Calculated properties

Within r2SCAN+rVV10, Ba2YInSe5 (Cmc2_1) is found to have a unit cell volume of 1070 Å³ and a number of atoms in the cell of 36. Co2Pt (P-3m1) was studied in EAM (force field), where its conventional cell volume equals 37.15 Å³, its number of formula units Z equals 1 and its volume per atom equals 12.38 Å³. Within GGA-PBE, Pb2SnTiO6 (R3m) is found to have a conventional cell volume (hexagonal axes, Z = 3) of 410.1 Å³ and a volume per atom of 13.67 Å³. LaMn2O4 (C2/c) was studied in PBE+U, where its cell volume V equals 370.7 Å³ and its number of formula units Z equals 4. PtAu2Ag4 (Cmmm) was studied in EAM (force field), where its cell volume (14 atoms) equals 232.6 Å³ and its volume per atom equals 16.61 Å³. Sr4SbTe2Cl (I4/mmm) was studied in SevenNet-0 (machine-learned potential), where its unit cell volume (Z = 2) equals 591.5 Å³ and its volume per atom equals 36.97 Å³. Within r2SCAN meta-GGA, Ti2Nb3Al (P-3m1) is found to have a volume of the unit cell of 102.5 Å³ and a number of atoms in the cell of 6. AlTaO4 (Pnc2) was studied in SevenNet-l3i5 (machine-learned potential), where its unit cell volume equals 124.8 Å³, its number of atoms in the cell equals 12 and its volume per atom equals 10.40 Å³. ZnC4N2H14Cl4 (P21/c) was studied in r2SCAN+D4, where its volume of the unit cell equals 500.5 Å³, its number of formula units Z equals 2 and its volume per atom equals 10.01 Å³. NbMnCoGa (F-43m) was studied in SevenNet-l3i5 (machine-learned potential), where its volume of the conventional unit cell (Z = 4) equals 215.1 Å³. Within r2SCAN meta-GGA, CuCdCr4Se8 (F-43m) is found to have a cell volume (Z = 4) of 1193 Å³. Y3CAs (Cmcm) was studied in r2SCAN meta-GGA, where its unit cell volume (Z = 4) equals 437.4 Å³. Sr2RuGa (R3m) was studied in GGA-PBEsol, where its conventional cell volume (hexagonal axes) equals 380.8 Å³ and its number of formula units Z equals 3. Within GGA-PBEsol, TaVO5 (P2_1/m) is found to have a unit cell volume (14 atoms) of 179.6 Å³. Ge7Si3 (R3m) was studied in SevenNet-l3i5 (machine-learned potential), where its conventional cell volume (hexagonal axes) equals 678.5 Å³ and its number of formula units Z equals 3. Within r2SCAN+rVV10, PdAlF6 (C2/m) is found to have a cell volume V (Z = 2) of 187.2 Å³ and a volume per atom of 11.70 Å³. GdIr2Ga2 (I4/mmm) was studied in HSE06 hybrid DFT, where its conventional cell volume equals 179.5 Å³, its number of atoms in the cell equals 10 and its volume per atom equals 17.95 Å³. Within PET-OMAD-S (machine-learned potential), CrB-type NbB is found to have a volume of the conventional unit cell of 89.89 Å³, a number of formula units Z of 4 and a volume per atom of 11.24 Å³. BaCaSn2O6 (Imm2) was studied in MACE-MPA-0 (machine-learned potential), where its cell volume equals 277.3 Å³, its number of formula units Z equals 2 and its volume per atom equals 13.87 Å³. Within PET-OMat-S (machine-learned potential), Y3N2 (R-3m) is found to have a volume of the conventional unit cell (hexagonal axes) of 278.3 Å³ and a number of atoms in the cell of 15. C6H8N10O10 (P-1) was studied in HSE06+D3, where its cell volume (34 atoms) equals 342.9 Å³. ordered Sn0.625Si0.375 (P-43m) was studied in GGA-PBEsol, where its cell volume (8 atoms) equals 233.8 Å³. Sn7C (Pm) was studied in HSE06 hybrid DFT, where its cell volume V equals 235.2 Å³ and its number of atoms in the cell equals 8. SrNiRuGe2 (I-4m2) was studied in PET-OMat-S (machine-learned potential), where its unit cell volume (Z = 2) equals 188.5 Å³ and its volume per atom equals 18.85 Å³.